Calculated properties

Zr2Ge3 (Pmmn) | r2SCAN meta-GGA | conventional cell volume 927.0 Å³ | number of formula units Z 10
C14H12Ag2F6N4S4 (P-1) | rVV10 | cell volume V 533.1 Å³ | number of atoms in the cell 42
In4PAs2Sb (Pmm2) | MACE-MPA-0 (machine-learned potential) | unit-cell volume (8 atoms) 242.2 Å³
Ga3Na (I-4m2) | r2SCAN meta-GGA | unit-cell volume 541.0 Å³ | number of atoms in the cell 24
Ge5SiN8 (Pm) | PET-OMat-S (machine-learned potential) | cell volume 172.7 Å³ | number of formula units Z 1 | volume per atom 12.33 Å³
Ba3SrS4 (P4/mmm) | WC | cell volume V 246.3 Å³ | number of formula units Z 1 | volume per atom 30.79 Å³
Na2K3Se4I (R-3m) | r²SCAN+rVV10 | unit cell volume (hexagonal axes) 969.6 Å³ | number of atoms in the cell 30
In5P2As3 (R3m) | GFN1-xTB (tight binding) | volume of the conventional unit cell (hexagonal axes) 822.0 Å³ | number of formula units Z 3
Bi3Sb (Im-3m) | r²SCAN+rVV10 | unit-cell volume 261.6 Å³ | number of atoms in the cell 8
InTaBr3 (R-3) | r2SCAN meta-GGA | conventional cell volume (hexagonal axes) 2679 Å³ | number of atoms in the cell 90
YRu2RhB2 (Cmmm) | PET-OMat-S (machine-learned potential) | volume of the conventional unit cell (Z = 2) 158.9 Å³
SnNiCu (I4/mmm) | PET-OMat-S (machine-learned potential) | volume of the unit cell 180.4 Å³ | number of atoms in the cell 12
LuY3C3 (Cc) | DFT (PBEsol) | volume of the conventional unit cell 460.2 Å³ | number of atoms in the cell 28
BeNa2GeAs2 (P3m1) | r2SCAN meta-GGA | unit cell volume (6 atoms) 127.7 Å³ | volume per atom 21.28 Å³
Au3Ni2Ti3 (P-62m) | EAM (force field) (remark: doubtful: it relaxed to a cell whose proportions differ from the given one's by over 8%) | volume of the conventional unit cell 130.0 Å³ | number of atoms in the cell 8
1T-HfSe2 (P-3m1) | DFT-LDA | volume of the conventional unit cell 70.05 Å³ | number of formula units Z 1